Crystal, Symmetry, Functional, Result
CdZnTe2, #160, DFT-PBEsol, unit cell volume (hexagonal axes) 372.8 Å³; number of formula units Z 3
Sr2ZrPt3Sb4, #115, MACE-MPA-0 (machine-learned potential), cell volume (Z = 1) 246.0 Å³
dimorphite (As4S3), #62, r2SCAN+rVV10, volume of the unit cell (28 atoms) 741.4 Å³
MgCd3Se4, I-42m, r2SCAN+rVV10, cell volume 444.3 Å³; number of formula units Z 2; volume per atom 27.77 Å³
Ta3Mo3Si8, #38, DFT-r2SCAN, volume of the conventional unit cell 403.2 Å³; number of formula units Z 2; volume per atom 14.40 Å³
Mn2Al2PbSn, #99, MACE-MPA-0 (machine-learned potential), unit-cell volume (6 atoms) 110.2 Å³
YAlF6, #225, DFT-PBEsol, cell volume V 501.2 Å³; number of formula units Z 4
BaLa2ZnTe5, #140, DFT-PBEsol, conventional cell volume (Z = 4) 1145 Å³; volume per atom 31.80 Å³
TaSi3C4, #215, DFT-PBE, unit-cell volume 92.73 Å³; number of atoms in the cell 8
LaCoPb6, P4/mmm, DFT-HSE06, unit cell volume (8 atoms) 234.0 Å³
YSc3AlGaN6, #5, MACE-MPA-0 (machine-learned potential), unit cell volume (24 atoms) 273.4 Å³
ordered AuAl0.5Ga0.5Se2, #82, DFT-HSE06, unit cell volume 390.4 Å³; number of atoms in the cell 16
Cu3VSe2S2, #35, AM05, unit cell volume (Z = 2) 322.5 Å³
YRuSi, Pnma, DFT-r2SCAN, cell volume V 214.2 Å³; number of formula units Z 4
LaAgW2O8, #12, DFT-PBEsol, volume of the unit cell (Z = 4) 652.7 Å³
Cs5AuO2Se, #123, DFT-r2SCAN, cell volume V 337.5 Å³; number of atoms in the cell 9; volume per atom 37.51 Å³
AgBiF4, #31, DFT (LDA), volume of the unit cell (12 atoms) 159.6 Å³
W3MoRu2, P4/mmm, HSE12s, conventional cell volume 89.61 Å³; number of atoms in the cell 6
HfTa2C2, #71, DFT-HSE06, conventional cell volume (Z = 2) 136.3 Å³
V2H, #141, PET-MAD-S 1.6 (machine-learned potential), unit cell volume 228.9 Å³; number of formula units Z 8
LaYGe2, #38, DFT-PBEsol, unit cell volume (8 atoms) 193.2 Å³; volume per atom 24.15 Å³
ordered In0.75Al0.25As0.75Sb0.25, #160, DFT-PBEsol, "unit-cell volume (hexagonal axes, 24 atoms) 681.8 Å³"
Ga3AsSb2, Imm2, PBE+D3, cell volume V 329.8 Å³; number of atoms in the cell 12; volume per atom 27.48 Å³
Ga2SSe2, #109, DFT-PBEsol, volume of the unit cell 543.1 Å³; number of formula units Z 4